When CdIrCl6 (#5) is calculated with r2SCAN+rVV10, the energy above the convex hull is 0.0 meV atom⁻¹, the atomisation energy per atom is 3.05 eV atom⁻¹, the density of states at the Fermi level is 0.56 per eV per atom, the bare linear specific-heat coefficient γb is 10.56 mJ/(mol K²), the mass density is 4.41 g/cm³ and the SOC-corrected formation energy is -0.973 eV atom⁻¹.

When NaTl-type LiGa is calculated with r2SCAN, the energy above the convex hull is 11 meV atom⁻¹, the atomisation energy per atom is 2.57 eV atom⁻¹, the density of states at the Fermi level is 0.08 per eV per atom, the bare linear specific-heat coefficient γb is 0.40 mJ/(mol K²) and the mass density is 4.33 g/cm³.

In experiments on HoH3 (P-3c1), the density is 7.4 g/cm³ (hexagonal). We ran r2SCAN on HoH3 (#165) and found that its energy above the convex hull is 0.0 meV atom⁻¹, its density of states at the Fermi level is 0.006 per eV per atom, its bare linear specific-heat coefficient γb is 0.052 mJ/(mol K²) and its mass density is 7.53 g/cm³.

We ran r2SCAN on Y2Fe3Al14 (#194) and found that its energy above the convex hull is 7 meV atom⁻¹, its atomisation energy per atom is 4.16 eV atom⁻¹, its density of states at the Fermi level is 0.39 per eV per atom, its bare linear specific-heat coefficient γb is 17.5 mJ/(mol K²) and its mass density is 4.04 g/cm³.